Calculated properties

## Np2CoRbS4 (Cmcm)
r2SCAN results
DOS at EF with SOC: 0.21 per eV per atom

## Sn4ZnCu3La2 (P-4m2)
r2SCAN results
DOS at EF with SOC: 0.28 per eV per atom

## Ba4CaHf3O12 (Im-3m)
r2SCAN results
DOS at EF with SOC: 0.54 per eV per atom

## IrTc3 (P6_3/mmc)
r2SCAN results
DOS at EF with SOC: 0.90 per eV per atom

## AmAc5 (Cmmm)
r2SCAN results
DOS at EF with SOC: 1.20 per eV per atom

## Ga4Zn2Ta (I4/mmm)
r2SCAN results
DOS at EF with SOC: 0.34 per eV per atom

## Sn7Rh2La3 (Cmmm)
r2SCAN results
DOS at EF with SOC: 0.51 per eV per atom

## AuMn2Ti3 (P4/mmm)
r2SCAN results
DOS at EF with SOC: 0.78 per eV per atom

## Fe5Ni6Ir (Immm)
r2SCAN results
DOS at EF with SOC: 0.56 per eV per atom
cohesive energy including spin-orbit coupling: 4.84 eV/atom

## HfNi2As (P63/mmc)
r2SCAN results
DOS at EF with SOC: 0.68 per eV per atom

## IrZr3N (Cmcm)
r2SCAN results
DOS at EF with SOC: 0.47 per eV per atom
cohesive energy including spin-orbit coupling: 6.86 eV/atom

## AuBa3O (C2/m)
r2SCAN+rVV10 results
DOS at EF with SOC: 0.72 per eV per atom